{"compound": "Ta5NbC4", "space_group": "P4/m", "method": "PBEsol+DMFT", "γel [mJ/(mol K²)]": 10.94}
{"compound": "Ca2Ni3As", "space_group": "R-3m", "method": "PBEsol+DMFT", "γel [mJ/(mol K²)]": 8.250}
{"compound": "ReS4V", "space_group": "Cm", "system": "at 4 GPa", "method": "PBEsol+DMFT", "γel [mJ/(mol K²)]": 6.288}
{"compound": "delta2-molybdenum mononitride (MoN)", "method": "PBEsol+DMFT", "γel [mJ/(mol K²)]": 2.402}